First-principles data

| formula | symmetry | case | theory | electronic heat capacity coefficient γ [mJ/(mol K²)] | measured |
|---|---|---|---|---|---|
| PtNi | R-3m | +0.5% biaxial strain in the (11-20) plane | PBEsol+DMFT | 24.50 | unstrained Pt0.5Ni0.5 (alloy, disordered fcc, Fm-3m): Sommerfeld coefficient 12.81 mJ/(mol K²) (polycrystal, disordered, low-temperature specific heat) |